{"compound": "Ba2RhSn", "space_group": "R3m", "method": "r2SCAN+rVV10", "vertical distance between the top and bottom atoms of a layer [Å]": 4.13, "single-layer strain on separation from the parent crystal [%]": 1.3, "centre-to-centre layer separation in the crystal [Å]": 8.77, "nearest atom-pair distance across the interlayer gap [Å]": 5.18}